DFT results

r²SCAN predicts that the (100) facet of Ge2TeSe (#11) has a valence band maximum below the vacuum level of 4.50 eV.
r²SCAN predicts that CsK4H5 (#12) (-0.5% (001) biaxial strain) (remark: without LO-TO splitting) has a highest Γ-point phonon frequency of 771 cm⁻¹.
r2SCAN + SOC gives FrAuPo2 (#127) a valence-band spin-splitting energy of 0.00 meV, a valence-band spin-splitting coefficient α of 0.00 eV Å, a conduction-band spin splitting of 0.00 meV and a spin-splitting coefficient α for conduction electrons of 0.00 eV Å.
r²SCAN gives AgF2 (#64) a T_N of 156 K, a mean-field critical temperature of 279 K, a paramagnetic Curie–Weiss temperature of -284 K, an energy width of the spin-wave spectrum of 222 meV, a maximum spin-wave velocity of 73 km s⁻¹ and a minimum spin-wave velocity of 17 km s⁻¹. In experiments on AgF2 (α, Pbca), the Néel temperature is 163 K (canted antiferromagnet).
r²SCAN gives Ta2Co2Pd (#127) an unscreened Drude plasma energy of 2.89 eV, a minimum unscreened plasma energy over polarizations of 2.30 eV, a lowest plasmon energy of 16.03 eV, a solar absorptance of an opaque sample of 44 %, a luminous transmittance T_lum for a 10 nm thin film of 19 % and a hyperbolic bandwidth of 0.00 eV.
r2SCAN+rVV10 shifted to the HSE06 gap gives CoVSe3 (#40) a calculated onset energy in excess of the band gap E_g of 0.00 eV, a photon energy at which the direct absorption coefficient reaches 10 μm⁻¹ of 1.00 eV, an absorption coefficient at 589 nm from direct transitions of 44 per μm and an ideal PCE at 0.5 μm absorber thickness (direct transitions only) of 31.1 %.
r2SCAN+rVV10 gives Sc4Bi3Te (Cmmm) a root-mean-square displacement of Sc along one axis at 298 K of 0.104 angstrom, a root-mean-square displacement of Bi along one axis at 298 K of 0.090 angstrom and a root-mean-square displacement of Te along one axis at 298 K of 0.091 angstrom.
OFR2 predicts that Mn2RuSi (#216) (remark: doubtful) has an electronic density of states near the Fermi level (within about 0.2 eV) of 0.305 states/eV per atom, an average v_F of 2.349 10⁵ m/s, a spin polarisation near the Fermi level of 89.95 % and a maximum spin magnetic moment on a single atom of 2.599 Bohr magnetons.
r2SCAN+rVV10 gives Ir(111)/Al2O3(100) (β-gallia structure) (remark: this method failed a lab check: a work of adhesion's change between two substrates) a work of separation (WoS) of 0.70 J/m^2, a work of adhesion (limited to the metal's work of cohesion) of 0.70 J/m^2 and a contact angle (CA) of 139 °.
r²SCAN gives Ta3Co20B6 (Fm-3m) an on-site magnetic moment m_B of -0.08 Bohr magnetons.
r²SCAN predicts that SrAcAl3O7 (Cmm2) has a Sr a-axis RMS displacement at 298 K of 0.070 angstrom, a square root of the b-axis mean-square displacement of Sr at 298 K of 0.096 angstrom, a √⟨u_c²⟩ of Sr at 298 K of 0.082 angstrom, an Al a-axis RMS displacement at 298 K of 0.067 angstrom, a square root of the b-axis mean-square displacement of Al at 298 K of 0.067 angstrom and a √⟨u_c²⟩ of Al at 298 K of 0.068 angstrom.
r²SCAN predicts that YOF (#14) has a dimensionless Fröhlich coupling strength for electrons of 2.41, an E_b (electron polaron) of 165 meV, an electron effective mass including polaronic renormalisation of 0.88 m0 and a mean energy of the longitudinal polar phonons of 66 meV.